1. trigonal MgNiMnF₆ (#163): r²SCAN+U hull distance 15 meV per atom, crystallographic density Dx 4.01 g cm⁻³
2. distorted antiperovskite Ca₃AsN, O_As defect: r²SCAN with HSE06 band edges charge-state transition level (0/+) referenced to the VBM 1.12 eV, donor ionization energy (0/+) 0.58 eV, acceptor ionization energy (-/0) 1.51 eV, charge-state transition level (-/0) under the CBM 0.20 eV
3. orthorhombic LiBaMnO₃ (#63): r²SCAN+U avg. Bader vol. (Li) 3.0 Å^3, avg. Bader vol. (Ba) 22.7 Å^3, avg. Bader vol. (Mn) 8.4 Å^3, avg. Bader vol. (O) 14.1 Å^3
4. trigonal Ca₃SSe₂ (#164): DFT-r2SCAN cell parameter a 4.145 angstrom, lattice parameter c 10.16 angstrom, crystallographic density Dx 3.408 g cm⁻³, mean nearest-neighbour (NN) spacing 2.921 angstrom, shortest center-to-vertex distance in the Se coordination polyhedron 2.954 angstrom, distance from Se to its farthest first-shell neighbor 2.955 angstrom
5. CsMg3ZnPAs2 (Pmm2), -1.5% biaxial strain in the (010) plane, other dimensions held: GW (G0W0 from r²SCAN) calculated Eg (direct) 1.857 eV, median energy of optical excitations 5.044 eV
6. rhombohedral CdZnSe₂ (#160), Li_Zn defect, in the growth that favours it most: r²SCAN+rVV10 with HSE06 band edges formation energy (charge +1, Fermi level at VBM) 1.48 eV, formation energy (charge 0, Fermi level at VBM) 0.82 eV, formation energy (charge -1, Fermi level at VBM) 0.91 eV
7. rhombohedral Sc₂CoNi₃ (#166): DFT-r2SCAN magnitude of CQ(Co) 19.0 MHz, highest pure quadrupole resonance frequency of cobalt 4.08 MHz, electric field gradient Vzz at Ni -2.95 ×10²¹ V/m², electric field gradient asymmetry η at the nickel nucleus 0.77, magnitude of CQ(Ni) 11.6 MHz, highest pure quadrupole resonance frequency of nickel 6.33 MHz
8. zinc-blende InP (F-43m), S on P's site next to Si on In's site: DFT-r2SCAN complex binding energy for S_P⁺ + Si_In⁺ ⇌ (S_P–Si_In)²⁺ (positive = bound) -0.62 eV
9. rhombohedral SrPdPtSn (#160): DFT-r2SCAN V/N 24.0 Å3/atom
10. Li3MgZn (Cmcm): DFT-r2SCAN bulk elastic modulus 26 GPa
11. hexagonal NdCrGe₃ (#194): DFT-r2SCAN shear elastic modulus 52.2 GPa, E-modulus 129 GPa, Poisson's ratio ν 0.24, crystallographic density Dx 7.14 g cm⁻³, bulk modulus −V(∂P/∂V) 80.3 GPa, elastic anisotropy (universal index) 0.20
12. Sc8CP3S4 (R-3m): DFT-r2SCAN avg. Bader vol. (Sc) 10.4 Å^3, avg. Bader vol. (C) 19.9 Å^3, avg. Bader vol. (P) 25.8 Å^3, avg. Bader vol. (S) 25.1 Å^3